DFT results

Calculations on the (110) surface of VNbO4 (C2/m, #12) (3.7 Å film) with SevenNet-l3i5 (machine-learned potential) yield a surface energy per unit area of 0.56 J/m^2.
With r²SCAN, we obtain for the (100) surface of V8N (P4_2/mnm, #136) a surface energy per unit area of 2.93 J/m^2.
With r²SCAN, we obtain for the (11-20) surface of Nb3S4 (P63/m) (ending in half a plane of S over Nb) a surface energy per unit area of 0.92 J/m^2.
With r²SCAN, we obtain for the (010) surface of CoSi (P21/c) (no spin) a surface energy per unit area of 2.05 J/m^2.